DFT results

| Crystal | Symmetry | Theory | Mean on site force constant (Nb) [N/m] | Mean on site force constant (S) [N/m] |
|---|---|---|---|---|
| 3R-niobium disulfide | R3m | r2SCAN+rVV10 | 262 | 160 |